{"formula": "InAlP2", "sg": "P-4m2", "xc": "HSE06 hybrid DFT", "cell volume [Å³]": 91.64, "number of atoms in the cell": 4}
{"formula": "PbB2O4", "sg": "Cccm", "xc": "DFT (PBEsol)", "cell volume (Z = 4) [Å³]": 309.7}